DFT results

1. HgBi2 [P-3m1]: PBEsol B0 32 GPa
2. SnNbGe2 [Pmc2_1, #26]: PBEsol Debye temperature derived from elastic moduli 314.0 K
3. Ba2Au6Ge [P-3m1, #164]: r2SCAN B0 69 GPa
4. Si2.25Fe0.75N4 [P6_3/m, #176], random substitutional alloy: r2SCAN average sphere-integrated spin moment magnitude per Fe atom 2.76 Bohr magnetons